According to r²SCAN, LiGdOSe (space group P4/nmm) has a theoretical density of 6.21 g/cm^3, a formation energy ΔEcp relative to the most competing phases of 9 meV per atom and an atomisation energy per atom of 5.35 eV per atom.